First-principles data

formula, space group, system, method, remark, result
AgMg2AlSe4, I-42m, "hydrogen in an interstitial position (H_i), at the defect's most favorable μ limit", r2SCAN+rVV10 with HSE06 band edges, further charges may be stable, defect formation energy at mid-gap 1.76 eV
amorphous Nb40Hf30La20Ti10 oxide, -, -, r2SCAN+rVV10, a learned potential made the glass, harmonic heat capacity at 100 K 0.160 J/g·K; harmonic heat capacity at 150 K 0.237 J/g·K; harmonic heat capacity at 200 K 0.296 J/g·K; harmonic heat capacity at 250 K 0.340 J/g·K; harmonic heat capacity at 300 K 0.373 J/g·K; harmonic heat capacity at 400 K 0.415 J/g·K
Ir4InSn6, I-42m, -, r2SCAN, -, imaginary part of the dielectric constant due to interband transitions at 0.5 eV 50; imaginary part of the dielectric constant due to interband transitions at 0.75 eV 21; imaginary part of the dielectric constant due to interband transitions at 1 eV 17; imaginary part of the dielectric constant due to interband transitions at 1.25 eV 15; imaginary part of the dielectric constant due to interband transitions at 1.5 eV 15; imaginary part of the dielectric constant due to interband transitions at 2 eV 12
CsCl-type EuS, -, -, r2SCAN, -, percentage of solar radiation absorbed by an opaque slab 78 %; T_vis of a 10 nm film 83 %; average interband ε₂ between 800 and 2500 nm 7.1
Sn11WS24, R-3, -, HSE06+D3, -, volume 22 A^3/atom
Ba3W2N6, I4/mmm, -, r2SCAN, -, volume 17 A^3/atom
Y2Mg17Ru4, I-42m, -, r2SCAN, -, density of states at the Fermi level 0.51 per eV per atom
Tl3La3ZrS8, R-3m, -, r2SCAN+rVV10, -, energy separation between the two highest valence bands 0.28 eV
CuGaGeS4, I-4, electrons, HSE06 with spin–orbit coupling, -, maximum S²σ/τ at 300 K 7.2 ×10¹⁰ W/(m K² s); maximum S²σ/τ at 600 K 22 ×10¹⁰ W/(m K² s); maximum S²σ/τ at 900 K 39 ×10¹⁰ W/(m K² s)
Sc4FeCo3, P4/mmm, -, SevenNet-l3i5 (machine-learned potential), -, arithmetic mean of the Voigt and Reuss shear moduli 25.32 GPa; VRH Young's modulus 70.82 GPa; elastic tensor component C11 176.3 GPa; elastic tensor component C12 87.24 GPa; elastic tensor component C13 85.30 GPa; elastic tensor component C33 178.6 GPa
C6H3KN2O4, Cc, -, r2SCAN and r2SCAN+rVV10, -, "ω_LO,max 3210 cm^-1"
MnO(SeO4), C2/c, -, r2SCAN+U, -, modulus of rigidity 49.7 GPa; Young's modulus 124 GPa; Poisson's coefficient ν 0.25; calculated density 4.23 g/cm3; bulk modulus of elasticity 77.5 GPa; universal elastic anisotropy index 1.7
YPd2GeSi, I4mm, -, r2SCAN, -, main component V_zz of the EFG tensor at Y -0.18 ×10²¹ V/m²; EFG asymmetry parameter η at the Y site 0.00; main component V_zz of the EFG tensor at Pd 1.56 ×10²¹ V/m²; EFG asymmetry parameter η at the Pd site 0.44; modulus of the palladium nuclear quadrupole coupling e²Qq/h 24.9 MHz; highest nuclear quadrupole resonance frequency of palladium 7.22 MHz
CoPS3, C2/m, -, r2SCANh, -, volume 20 A^3/atom
Co2RhSi2, P4/mbm, -, r2SCAN, -, volume scaling exponent of the magnetic moment 3.53; bulk modulus of elasticity 237 GPa
alpha-Sn, Fd-3m, electrons, r2SCAN with spin–orbit coupling, "The undoped crystal's own electrons and holes change the coefficient by 10 μV/K or more up to 10¹⁹ per cm³ at 300 K, up to 10²⁰ at 600 K and up to 10²⁰ at 900 K, and the second set's often at heavier doping and lower temperature too. Those values hang on the overlap, and on giving electrons and holes the same relaxation time. r2SCAN can close a real gap. HSE06 gives these bands no gap", thermopower at 900 K for a doping level of 1e+18 cm⁻³ -93 μV K⁻¹; thermopower at 900 K for a doping level of 1e+19 cm⁻³ -99 μV K⁻¹; thermopower at 900 K for a doping level of 1e+20 cm⁻³ -122 μV K⁻¹; thermopower at 900 K for a doping level of 1e+21 cm⁻³ -60 μV K⁻¹